{"formula": "Zn7Cu", "sg": "Fmmm", "xc": "r2SCAN", "volume of the conventional unit cell (Z = 4) [Å³]": 439.9, "volume per atom [Å³]": 13.75}
{"formula": "wurtzite indium(III) arsenide", "sg": "P63mc", "xc": "HSE06", "volume of the conventional unit cell (Z = 2) [Å³]": 113.7}
{"formula": "rhombohedral Cu2Ga", "sg": "R3m", "xc": "PBEsol", "volume of the conventional unit cell (hexagonal axes) [Å³]": 1920, "number of formula units Z": 51}
{"formula": "orthorhombic NaLi2O9", "sg": "Imm2", "xc": "HSEsol", "volume of the conventional unit cell (Z = 2) [Å³]": 242.7, "volume per atom [Å³]": 10.11}